r²SCAN gives monoclinic silver(I) thiocyanate (AgSCN) (space group C2/c, #15) a static relative permittivity of 10.8.

r²SCAN gives Sr2WO5 (space group Pna21) a static relative permittivity of 41.0.